Simulation summary

Q: What does r²SCAN+rVV10 give for TiRu (110) on a Sr<sub>3</sub>BiN (110) substrate?
A: The minimum interfacial distance is 2.90 angstrom.

Q: What does r²SCAN give for TiBi<sub>3</sub>SbO<sub>9</sub> [P2<sub>1</sub>, No. 4] (remark: signs depend on the cell's orientation)?
A: The piezoelectric strain constant d34 is -8.1 pC/N and the piezoelectric strain constant d36 is 2.7 pC/N.

Q: What does r²SCAN give for Cu<sub>2</sub>SiS<sub>3</sub> [Fdd2, No. 43]?
A: The elastic stiffness constant C<sub>44</sub> is 50.8 GPa, the elastic stiffness constant C<sub>55</sub> is 53.0 GPa and the elastic stiffness constant C<sub>66</sub> is 24.9 GPa.

Q: What does r²SCAN give for NiPdGaAl [F-43m]?
A: The plasma frequency ω<sub>p</sub> is 7.65 eV, the rms Fermi velocity ⟨v_F²⟩^(1/2) is 9.06 ×10⁵ m/s and the λ × ρ<sub>0</sub> is 7.71 ×10⁻¹⁶ Ω m².

Task: estimate the LDA+U result for GaCuDy<sub>2</sub> [P4/mmm, No. 123] (-2.25% uniaxial strain parallel to [001]) (remark: not the ground state).
Answer: magnetic moment per atom 2.3 μB per atom

Q: What does r²SCAN+rVV10 give for Sn<sub>2</sub>Zr<sub>3</sub>S<sub>8</sub> [C2/m, No. 12]?
A: The calculated electronic band gap is 0.7 eV.

Task: estimate the r²SCAN result for the 193Ir Mössbauer spectrum of Ir<sub>4</sub>MgLa<sub>2</sub>P<sub>3</sub> [P-4m2, No. 115].
Answer: ⟨δ⟩ relative to Ir metal -0.02 mm/s

Task: estimate the r²SCAN result for AuCu on 4H-SiC(0001).
Answer: interfacial energy per unit area (γ<sub>int</sub>) 1.68 J/m²

Q: What does r²SCAN give for MgGa2TiO6 [R3] (remark: signs depend on the cell's orientation)?
A: The lattice contribution to the linear electro-optic coefficient r<sub>33</sub> is -4.24 pm/V, the lattice contribution to the linear electro-optic coefficient r<sub>11</sub> is -2.47 pm/V, the lattice contribution to the linear electro-optic coefficient r<sub>13</sub> is -1.03 pm/V, the lattice contribution to the linear electro-optic coefficient r<sub>22</sub> is 0.74 pm/V, the lattice contribution to the linear electro-optic coefficient r<sub>51</sub> is -0.42 pm/V and the lattice contribution to the linear electro-optic coefficient r<sub>41</sub> is -0.27 pm/V.

Q: What does r²SCAN give for SnTiZr [I4/mmm, No. 139] (remark: doubtful)?
A: The Voigt–Reuss–Hill shear modulus is 53.93 GPa, the Young's modulus E in the Hill approximation is 139.3 GPa, the c<sub>11</sub> is 144.4 GPa, the c<sub>12</sub> is 104.5 GPa, the c<sub>13</sub> is 72.20 GPa and the c<sub>33</sub> is 223.2 GPa.

Task: estimate the r²SCAN result for Au<sub>6</sub>CuNi [I4/mmm, No. 139].
Answer: Re(ε) at 633 nm -13 and optical dielectric constant (imaginary part, 633 nm) 13

Q: What does r²SCAN give for Sn<sub>2</sub>Pd<sub>3</sub>Y [P6<sub>3</sub>/mmc, No. 194]?
A: The width of the hyperbolic region is 0.00 eV and the ⟨ε<sub>2</sub>^inter⟩ (800–2500 nm) is 30.

Task: estimate the r²SCAN result for AlPt<sub>7</sub> [Fm-3m, No. 225].
Answer: cell volume per atom 15 Å³/atom

Q: What does r²SCAN give for PuO<sub>2</sub>Cl<sub>2</sub> [Pnma, No. 62]?
A: The electron effective mass along the b axis is 13 mₑ.

Task: estimate the r²SCAN result for Rh<sub>3</sub>Ni<sub>2</sub>W [Cmmm, No. 65].
Answer: Re(ε) at 633 nm -6.1 and optical dielectric constant (imaginary part, 633 nm) 41

Task: estimate the r²SCAN+rVV10 result for PdSiS<sub>3</sub> [C2/m, No. 12] (600 K).
Answer: upper cut-off frequency enclosing 50% of the integrated spectral thermal conductivity κ(ω) 77 cm⁻¹ and upper cut-off frequency enclosing 90% of the integrated spectral thermal conductivity κ(ω) 194 cm⁻¹

Q: What does r²SCAN+U give for Ba2MnTeO6 [Fm-3m] (at 600 K)?
A: The lattice thermal conductivity is 2.8 W/m·K, the phonon thermal conductivity of the isotopically pure crystal is 2.8 W/m·K, the lattice thermal conductivity of a polycrystal with 100 nm grains is 2.3 W/m·K, the lattice thermal diffusivity is 0.99 mm²/s, the volumetric heat capacity at constant volume is 2.81 MJ/(m³ K) and the anharmonic linewidth/frequency (heat-capacity-weighted, %) is 3.6.

Task: estimate the r²SCAN result for GaRhV [I4mm, No. 107].
Answer: cell volume per atom 14 Å³/atom

Q: What does r²SCAN+U ΔSCF, scaled to measurement give for strontium oxyorthosilicate (Sr<sub>3</sub>SiO<sub>5</sub>) [P4/ncc, No. 130] (site: Sr1)?
A: The predicted lowest Ce³⁺ 4f → 5d excitation energy is 2.94 eV.

Q: What does r²SCAN give for Ca3Pd3Ga8 [Immm]?
A: The modulus of rigidity is 46.2 GPa, the Young's modulus is 115 GPa, the Poisson's ratio (μ) is 0.25, the theoretical density is 6.36 g/cm³, the bulk modulus is 75.9 GPa and the elastic anisotropy index Aᵁ is 0.12.

Task: estimate the r²SCAN+rVV10 result for TaPdSe5 [Cmcm].
Answer: unscreened free-carrier plasma energy ħω_p 3.36 eV, minimum unscreened plasma energy over polarizations 0.54 eV, lowest plasmon energy 6.52 eV, solar absorptance α<sub>s</sub> (opaque) 51 %, light transmittance τ<sub>v</sub> of a 10 nm layer 37 % and width of the hyperbolic region 0.44 eV

Q: What does PBEsol+DMFT at 600 K with J = 0.2 eV and a fixed double counting, paramagnetic give for ZnNi<sub>6</sub>Mn [P4/mmm, No. 123] (j: 0.2, double counting: fixed, bands: pbesol, kelvin: 600)?
A: The DMFT spectral gap in the paramagnetic state is 0.0 eV, the DMFT mass enhancement is 1.72, the DMFT electronic specific heat coefficient per formula unit is 58.8 mJ/(mol K²), the largest persistent on-site moment along one axis in the paramagnetic DMFT solution is 0.77 μB and the maximum DMFT instantaneous local moment √⟨m_z²⟩ is 1.83 μB.

Q: What does r²SCAN+U give for Ba<sub>4</sub>Mn<sub>3</sub>O<sub>10</sub>B [Amm2, No. 38]?
A: The average atomic basin volume of barium from Bader analysis is 22.0 Å^3, the average atomic basin volume of manganese from Bader analysis is 9.0 Å^3, the average atomic basin volume of boron from Bader analysis is 1.8 Å^3 and the average atomic basin volume of oxygen from Bader analysis is 13.6 Å^3.

Q: What does r²SCAN give for RuPtO<sub>4</sub> [Cmmm, No. 65]?
A: The reflectivity at 450 nm is 34 %, the reflectivity at 550 nm is 34 %, the reflectivity at 633 nm is 33 % and the reflectivity at 650 nm is 33 %.

Q: What does r²SCAN give for cobalt digermanide (CoGe<sub>2</sub>) [Cmce, No. 64]?
A: The cell volume per atom is 14 Å³/atom.

Q: What does r²SCAN give for Zn<sub>5</sub>Ni<sub>6</sub>Y<sub>3</sub> [Immm, No. 71]?
A: The cell volume per atom is 16 Å³/atom.

Task: estimate the DD-RSH-CAM result for Li on Zn's site in BeZnGe2As4 [I-4].
Answer: charge-state transition level (0/−) referenced to the VBM 0.03 eV and charge-state transition level (0/−) under the CBM 1.31 eV

Task: estimate the r²SCAN+rVV10 result for non-crystalline Si:H (27 at.% H, 2.090 g/cc) (remark: a learned potential made the glass; this method failed its lab check; its conductivities tend to be low).
Answer: Allen-Feldman thermal conductivity at 300 K 0.560 W/m·K and α(300 K) 0.326 mm²/s

Q: What does r²SCAN give for Ti2FePtSb2 [I-42d]?
A: The powder SHG coefficient is 12.8 pm/V, the maximum second-order NLO coefficient d for co-polarized fundamental and SH waves is 17.5 pm/V and the Miller's ratio is 0.002 pm/V.

Task: estimate the r²SCAN+rVV10 result for ThCuTlSe<sub>3</sub> [Cmcm, No. 63].
Answer: number of electrons in occupied 6s states per Tl atom 1.9, band center ε_6s − E<sub>VBM</sub> of occupied Tl states -4.44 eV, number of electrons in occupied 6p states per Tl atom 0.9, number of electrons in occupied 3d states per Cu atom 9.7, band center ε_3d − E<sub>VBM</sub> of occupied Cu states -1.76 eV and number of electrons in occupied 6d states per Th atom 2.4

Task: estimate the DD-RSH-CAM result for Al on Be's site in HgBeSe2 [I-42d].
Answer: charge-state transition level (+/0) referenced to the VBM 2.17 eV and charge-state transition level (+/0) under the CBM 0.00 eV

Task: estimate the PBEsol result for Al<sub>6</sub>ScBAs<sub>8</sub> [P3m1, No. 156] (remark: doubtful: the gap is so narrow that the bands may be crossed or inverted).
Answer: calculated electronic band gap 0.1 eV